First-principles data

Rb2InAsBr6 (R-3) / SCAN / hole mass (harmonic mean over directions) 0.049 m_e
Sr3Bi2 (R-3c) / r2SCAN+SOC (remark: doubtful) / hole mass (harmonic mean over directions) 0.264 m_e
CsTl2I3 (P-3m1) / WC / hole mass (harmonic mean over directions) 0.980 m_e / shear modulus (Hill average) 6.07 GPa / Young's modulus (Hill average) 16.06 GPa / elastic constant C11 22.94 GPa / elastic constant C12 8.27 GPa
Mg2SnS3 (#164) / DFT (LDA) / hole mass (harmonic mean over directions) 0.430 m_e / shear modulus (Hill average) 42.11 GPa / Young's modulus (Hill average) 106.8 GPa / elastic constant C11 123.5 GPa / elastic constant C12 45.77 GPa
C2H6Zn (#14), at a pressure of 3 GPa / HSE06+D3 (remark: doubtful) / hole mass (harmonic mean over directions) 1.706 m_e
SiC2N4 (Pn-3m), +1% biaxial strain in the (001) plane / vdW-DF2 (remark: doubtful) / hole mass (harmonic mean over directions) 0.921 m_e
Mg2Zn2SSe3 (#42), superlattice with a 1 + 1 repeat / GLLB-SC / hole mass (harmonic mean over directions) 0.474 m_e
Na2YAgI5Br (P1) / DFT-r2SCAN (remark: doubtful) / hole mass (harmonic mean over directions) 0.872 m_e
Sn3SiS4Se4 (#10), (100) biaxial strain, ε_∥ = +1.5%, ε_⊥ = 0 / r2SCAN+D3(BJ) / hole mass (harmonic mean over directions) 1.174 m_e / energy relative to the unstrained cell 5.238 meV/atom / mean in-plane stress, positive in tension 2.356 GPa
rock-salt strontia / DFT-HSE06 / hole mass (harmonic mean over directions) 0.848 m_e
La3Y2LuO9 (#156) / DFT-PBEsol (remark: doubtful) / hole mass (harmonic mean over directions) 4.161 m_e
Cs2CuAuCl2Br4 (I4/mmm), -3% uniaxial strain along [100] / DFT-PBEsol (remark: doubtful) / hole mass (harmonic mean over directions) 0.296 m_e
Na2CdBr4 (#65), under uniaxial strain of -2.25% in the [001] direction, other dimensions fixed / rSCAN (remark: doubtful) / hole mass (harmonic mean over directions) 1.652 m_e
Mg3Ga2O6 (#160) / DFT (LDA) (remark: doubtful) / hole mass (harmonic mean over directions) 2.479 m_e
Cd8SeSTe6 (#6) / DFT-PBEsol (remark: doubtful: the gap is so narrow that the bands may be inverted) / hole mass (harmonic mean over directions) 0.116 m_e
CaInAlS4 (Cmcm) / mTASK (remark: doubtful) / hole mass (harmonic mean over directions) 1.538 m_e
MgCdZn2Te4 (#121) / DFT-PBEsol / hole mass (harmonic mean over directions) 0.205 m_e
RbNaZnO2 (#15) / optB88-vdW / hole mass (harmonic mean over directions) 1.422 m_e
C22H32Se4 (#2), keeping the C22H32S4 lattice / r2SCAN+D3(BJ)-ATM / hole mass (harmonic mean over directions) 1.404 m_e
LiBiO2 (#129) / TPSS / hole mass (harmonic mean over directions) 0.335 m_e / median energy of the optical transitions 4.070 eV
Li2SnGeSe3S (#8) / DFT-PBEsol (remark: doubtful) / hole mass (harmonic mean over directions) 0.600 m_e
SrAg2S2 (#141) / M11-L (remark: doubtful) / hole mass (harmonic mean over directions) 0.708 m_e
Ga2AlPAs2 (#156) / mBJ / hole mass (harmonic mean over directions) 0.236 m_e
La2Pd2O7 (#227) / WC / hole mass (harmonic mean over directions) 1.673 m_e
SnHfSi2O7 (#5) / MS-PBEl (remark: doubtful) / hole mass (harmonic mean over directions) 2.064 m_e
Ba3MgTa2O9 (P-3m1) / TASK (remark: doubtful) / hole mass (harmonic mean over directions) 1.351 m_e
wolframite indium niobate, +0.5% axial strain in the [010] direction / DFT-PBEsol (remark: doubtful) / hole mass (harmonic mean over directions) 1.961 m_e
RbK2P (Fm-3m) / BEEF-vdW (remark: doubtful) / hole mass (harmonic mean over directions) 1.332 m_e
YAlSbAsO8 (#119) / r2SCAN+D3(BJ)-ATM+SOC / hole mass (harmonic mean over directions) 1.775 m_e
Ag2MgSiS2Se2 (C2) / DFT-r2SCAN / hole mass (harmonic mean over directions) 1.188 m_e
K2GeI4 (I4/mmm) / HLE17 / hole mass (harmonic mean over directions) 0.179 m_e
Ga4AlB3As8 (Pmm2) / TASK / hole mass (harmonic mean over directions) 0.185 m_e